| Compound | Space group | Method | Remark | Magnetic moment [μB per formula unit] |
|---|---|---|---|---|
| FeRu | Pm$\bar{3}$m, No. 221 | DFT (PBE) | - | 0.00 |
| YAu$_4$ | I4/m, No. 87 | DFT (r2SCAN) | - | 0.00 |
| LaBiFe$_2$O$_6$ | R3, No. 146 | DFT-LDA | other calculations of this phase find no net moment | 8.41 |
| C40 NbSi$_2$ | - | DFT (PBE) | - | 0.00 |
| HfNbC | Pmn2$_1$, No. 31 | DFT (r2SCAN) | - | 0.00 |
| In$_2$AlP$_3$ | Imm2, No. 44 | hybrid DFT (HSE06) | - | 0.00 |
| Gd$_4$Ir$_3$Ge$_8$ | Pmm2, No. 25 | PBE+U | - | 0.13 |
| MnPtSb | P4$_2$/mmc, No. 131 | SCAN | another spin order may be lower | 4.55 |
| ScCoB2 | Pnma | DFT (PBE) | - | 0.00 |
| Tl4AgNb3O14 | R-3m | DFT (r2SCAN) | - | 0.00 |
| CaTiCu2 | P4/mmm | PBEsol+SOC | - | 0.41 |
| Cu2(AsO4)Cl | P21/m | r2SCAN+U | - | 0.00 |